Calculated properties

Crystal & Space group & Theory & Result \\
\hline
LiRuAs & P$\bar{6}$2m, hexagonal & optB88-vdW & volume of the conventional unit cell 131.2 Å³; number of formula units Z 3; volume per atom 14.58 Å³ \\
Mg$_4$ZnTe$_5$ & R$\bar{3}$m, rhombohedral & PBEsol & conventional cell volume (hexagonal axes, 30 atoms) 755.3 Å³ \\
La$_2$InAl$_2$Sn & Imm2, orthorhombic & r²SCAN & cell volume 327.7 Å³; number of formula units Z 2 \\
InGa3As4 & Pm & MACE-MPA-0+D3(BJ) (machine-learned potential) & conventional cell volume 195.1 Å³; number of atoms in the cell 8; volume per atom 24.38 Å³ \\
cubic CaTiO$_3$ & Pm$\bar{3}$m, cubic & revTPSS & cell volume V 58.30 Å³; number of formula units Z 1 \\
Rh$_2$ZrIn & I4/mmm, tetragonal & r²SCAN & conventional cell volume (8 atoms) 135.0 Å³ \\
Sn$_5$SSe$_3$Te & R3m, rhombohedral & r²SCAN & volume of the conventional unit cell (hexagonal axes) 845.5 Å³; number of atoms in the cell 30 \\
La$_2$RhSe & P4/mmm, tetragonal & HSE06 & volume of the conventional unit cell (4 atoms) 108.9 Å³; volume per atom 27.22 Å³ \\
ZrSiO4 & I-4m2 & SevenNet-0 (machine-learned potential) & unit-cell volume 143.3 Å³; number of formula units Z 2; volume per atom 11.94 Å³ \\
Co$_2$C & Pnnm, orthorhombic & PET-OMAD-S (machine-learned potential) & unit cell volume (6 atoms) 52.59 Å³ \\
ZnAl2Se2S2 & P2 & LDA+U & cell volume V (7 atoms) 146.6 Å³; volume per atom 20.94 Å³ \\
W$_3$Pt$_6$Co$_2$Cu & Cmmm, orthorhombic & r²SCAN & cell volume V 346.9 Å³; number of atoms in the cell 24 \\
MgPb$_2$I$_6$ & C2/m, monoclinic & HSE06+D3 & volume of the unit cell 750.3 Å³; number of atoms in the cell 18; volume per atom 41.68 Å³ \\
InGa$_2$AlO$_6$ & R3, rhombohedral & LDA & cell volume (hexagonal axes) 292.7 Å³; number of formula units Z 3 \\
MnFe$_3$Ni$_{12}$ & P4/mmm, tetragonal & PET-OMat-S (machine-learned potential) & volume of the unit cell (16 atoms) 177.3 Å³; volume per atom 11.08 Å³ \\
C4Cl4S3 & P-1 & rVV10 & conventional cell volume 446.9 Å³; number of atoms in the cell 22 \\
Mg3BN3 & P4/mmm & MACE-MPA-0 (machine-learned potential) & unit cell volume (7 atoms) 76.31 Å³ \\
CuGaSnSiO6 & R3 & MACE-MPA-0 (machine-learned potential) & cell volume (hexagonal axes) 319.1 Å³; number of formula units Z 3 \\
HfV$_3$Co$_4$Si$_4$ & Pm, monoclinic & r²SCAN & cell volume 148.5 Å³; number of formula units Z 1 \\
Pt4NiSi5 & P3m1 & PBE & unit cell volume (10 atoms) 160.1 Å³ \\
PdCo$_5$NiAgIn$_4$ & Pmm2, orthorhombic & SevenNet-0 (machine-learned potential) & volume of the unit cell (Z = 1) 202.7 Å³ \\
Er3Fe2Si3 & Cmcm & r²SCAN & volume of the conventional unit cell 581.1 Å³; number of atoms in the cell 32; volume per atom 18.16 Å³ \\
MgCdSeS & Pmm2, orthorhombic & HSE03 & unit-cell volume (8 atoms) 163.7 Å³; volume per atom 20.46 Å³ \\
CaTaIr & P4/nmm, tetragonal & r²SCAN & cell volume 140.8 Å³; number of atoms in the cell 6; volume per atom 23.46 Å³ \\
Hf$_2$ZrC$_2$N & P$\bar{3}$m1, trigonal & PBE & volume of the conventional unit cell 74.77 Å³; number of formula units Z 1 \\
Ta2V2CN3 & P-6m2 & PET-OMAD-S (machine-learned potential) & cell volume V 77.85 Å³; number of atoms in the cell 8 \\
Al4SnSiTe2 & I-4 & PBEsol & conventional cell volume (16 atoms) 448.6 Å³ \\
TaNbN$_2$ & P3m1, trigonal & PBE & cell volume V 158.2 Å³; number of formula units Z 3 \\
BeCd$_2$Se$_3$ & P3m1, trigonal & PET-OMAD-S (machine-learned potential) & unit cell volume (12 atoms) 290.5 Å³ \\
RbAu & Fm$\bar{3}$m, cubic & r²SCAN & volume of the conventional unit cell (Z = 4) 336.7 Å³ \\
Pt$_7$Ni & Fm$\bar{3}$m, cubic & AM05 & volume of the conventional unit cell (32 atoms) 461.9 Å³ \\
V$_3$PtN & C2/m, monoclinic & PET-OMat-S (machine-learned potential) & volume of the conventional unit cell 242.4 Å³; number of formula units Z 4 \\